Calculated properties

Pb2YUS6 in R3 by r2SCAN+rVV10 → E above hull 44 meV per atom, cohesive energy per atom 4.89 eV/atom, ρ 5.84 g/cm³, formation energy with SOC -1.341 eV/atom
delafossite PdCoO2, under 5 GPa pressure by HISS → electronic density of states near the Fermi level (within about 0.2 eV) 0.066 states/eV per atom
La2SiO4(CN2) in #2 by r²SCAN → effective mass of electrons 9.50 mₑ
Ac3Al2VO9 in #164 by r2SCAN+U → magnitude of the spin contribution to the vanadium magnetic moment in the presence of SOC 1.51 Bohr magnetons
Ni3PdO6 in #146 by r2SCAN+U → effective mass of electrons 1.70 mₑ
cubic La2O3 (110)/CuBSe2 (101) heterointerface by r2SCAN+rVV10 with HSE06 band edges → Ev(La2O3) - Ev(CuBSe2) -2.19 eV, Ec(La2O3) - Ec(CuBSe2) 0.378 eV
YMgAl in #189 by r²SCAN → formation energy per atom -0.36 eV/atom
C4H9NO in P21/c by r2SCAN+rVV10 shifted to the HSE06 gap → energy at which direct absorption first reaches 1 per micrometre 6.72 eV, computed optical absorption onset relative to Eg 0.09 eV, energy at which direct absorption first reaches 10 per micrometre 7.15 eV, linear absorption coefficient (direct transitions, 589 nm) 0.00 per μm, ideal solar cell efficiency for a 0.5 μm thick absorber with direct absorption only 0.0 %
Sc8NiGa2 in #12 by r²SCAN → ωp 1.46 eV, Fermi-surface rms average of vF 1.46 ×10⁵ m/s, product of resistivity and mean free path 35.6 ×10⁻¹⁶ Ω m², minimum plasma energy ħω_p 1.02 eV, largest intraband plasma frequency 1.85 eV, ρλ product along the best axis 23.4 ×10⁻¹⁶ Ω m²
TiPtCu2Zn in #11 by r²SCAN → number of electrons in occupied 3d states per Zn atom 9.9, normalized first moment of the occupied Zn 3d projected density of states about EF -7.88 eV
In3AlAs3Sb in #25, S_Sb defect, 1 out of 4 by GGA-PBEsol → ΔE_sub -0.49 eV
CeZrN2Te in #11 by HSE → computed energy gap 1.13 eV
PrBO3 (praseodymium orthoborate) in #62, V_B defect, optimal growth conditions for forming the defect by r2SCAN with HSE06 band edges → formation energy at the VBM for charge state +2 -0.01 eV, formation energy at the VBM for charge state +1 0.77 eV, formation energy at the VBM for charge state 0 3.27 eV, formation energy at the VBM for charge state -1 5.34 eV, formation energy at the VBM for charge state -2 8.12 eV, formation energy at the VBM for charge state -3 11.06 eV
Ca4Mg3 in #148 by r²SCAN → shear modulus G 11.3 GPa, tensile modulus 29.3 GPa, Poisson's ratio ν 0.30, ρ 1.68 g/cm³, bulk modulus (K) 24.3 GPa, universal anisotropy index A^U 5.8
Cd2ZnTe2Se in Cmc21, N on Se's site, in the growth that favours it most by r2SCAN+rVV10 with HSE06 band edges → formation energy with the Fermi level at midgap 1.98 eV
Dy3Cu4Sn4 in #71 by r²SCAN → R at λ = 450 nm 49 %, R at λ = 550 nm 48 %, R at λ = 633 nm 47 %, R at λ = 650 nm 49 %
VPt2Zn in #123 by r²SCAN → V-site Vzz 3.66 ×10²¹ V/m², modulus of the vanadium nuclear quadrupole coupling e²Qq/h 4.60 MHz, position of the highest-frequency peak in the vanadium NQR spectrum 0.985 MHz, Zn-site Vzz -0.76 ×10²¹ V/m², Zn-site field-gradient asymmetry parameter 0.55
MnGeO4 in #31, temperature: 300, grain: 20 by Boltzmann equation in r2SCAN (remark: without scattering by spins) → average κL at 300 K (BTE, r2SCAN) 39.49 W/(m·K), lattice thermal conductivity along the least conductive direction at 300 K (BTE, r2SCAN) 28.60 W/(m·K), ratio of largest to smallest principal lattice thermal conductivity at 300 K from the phonon Boltzmann equation at the r²SCAN level 2.01, isotropically averaged lattice contribution to the thermal conductivity for a crystallite size of 20 nm at 300 K (DFT, r2SCAN) 10.9 W/(m·K)
MgB9N in R-3m, (10-11) surface, ending in 3 B over B by r²SCAN → tensile surface stress τ averaged over in-plane directions -1.4 N/m
amorphous Al–B–O (20.4 at.% Al, 19.6 at.% B and 60 at.% O) by r2SCAN+rVV10 (remark: a learned potential made the glass) → mass density 2.520 g/cm³, tensile modulus 78.902 GPa, mean cationic coordination number ⟨CN⟩ 3.825, mean bond length 1.637 Å, ΔE_form -2.862 eV/atom
Nd2Zn15Ge2 in R-3m by r²SCAN → absorptive part ε2 of the interband dielectric function averaged from 800 to 2500 nm 57
NaPu(CO3)2 in Pmc21 by r2SCAN+U → magnetic moment per atom 0.00 μB per atom
EuAcCl4 in #15 by r2SCAN+rVV10 → atomic volume 28.4 Å^3/atom
chalcopyrite magnesium silicon nitride, biaxial ε∥ = +2.4%, (001) plane by LAK (remark: doubtful) → harmonic mean of the directional hole effective masses 1.475 mₑ
Rb3Cu2MgBr9 in #164 by HSE → computed minimum direct band gap 0.17 eV
InGaF6 in R-3 by HSE06 with spin-orbit coupling where it matters, over all directions → effective mass of electrons 0.51 mₑ
CdSiN2 in #122, biaxial ε∥ = -1.2%, (001) plane by r²SCAN → harmonic mean of the directional hole effective masses 1.024 mₑ, strain energy per atom 2.461 meV per atom, ⟨σ∥⟩ (tension positive) -2.720 GPa
SrLaCuAlO5 in #57 by r²SCAN → magnetic moment per atom 0.00 μB per atom
VPd6In in P4/mmm by PET-OMat-S (machine-learned potential) → minimum optical phonon frequency ω_min at the Γ point (imaginary modes negative) 86.56 cm^-1
Fe4N (110)/rhombohedral LaAlO3 (10-14) interface, coincidence cell 2 by r2SCAN+rVV10 → closest atomic contact across the interface 1.93 Å, dipole-induced potential shift at the interface 0.371 eV
Ti6Pd5Sn in #65 by r²SCAN → nearest-neighbour bond length d(Ti–Pd) 2.73 Å, minimum Pd–Pd interatomic distance 2.82 Å, nearest-neighbour bond length d(Pd–Sn) 2.84 Å
Cd5S2Se3 in #160, biaxial ε∥ = -1%, (0001) plane by Stillinger-Weber (force field) → minimum optical phonon frequency ω_min at the Γ point (imaginary modes negative) 44.53 cm^-1